DFT results

Q: What does PET-OMAD-S (machine-learned potential) give for CaLa2Ag2Al7 (R3m)?
A: The unit-cell volume (hexagonal axes, 36 atoms) is 731.5 Å³.

Task: estimate the r²SCAN result for Cs<sub>2</sub>SnBr<sub>4</sub>I<sub>2</sub> (I4/mmm).
Answer: cell volume V (18 atoms) 722.0 Å³